DFT results

r²SCAN+SOC gives PdRuLa2 (Fm-3m) a volume of 23.4 Å^3/atom. GFN1-xTB (tight binding) predicts that Al4InAs4Sb (I-4m2) has a frequency of the lowest Γ-point optical mode (negative values denote imaginary frequencies) of -38.21 1/cm. r2SCAN meta-GGA predicts that Al5Cu2Ca (Immm) has a mean net atomic charge of Ca from Bader analysis of 1.38 e, a mean net atomic charge of Cu from Bader analysis of -2.93 e and a mean net atomic charge of Al from Bader analysis of 0.89 e. r²SCAN with HSE06 band edges predicts that a Na_Si center in zinc-blende GeSi (F-43m) (Δμ at the growth limit of lowest defect ΔHf) has a charge-state 0 formation energy (EF at the VB maximum) of 3.40 eV, a charge-state -1 formation energy (EF at the VB maximum) of 4.08 eV, a charge-state -2 formation energy (EF at the VB maximum) of 5.00 eV and a charge-state -3 formation energy (EF at the VB maximum) of 6.14 eV.